Computed values

crystal & space group & system & method & calculated G0W0 band gap to which the spectrum is shifted [eV] & measured \\
\hline
rutile SnO$_2$ & P4$_2$/mnm & gap: G0W0, wavelength: 193, thickness: 500 & G0W0 from r2SCAN & 3.31 & band gap 3.7 eV (rutile) \\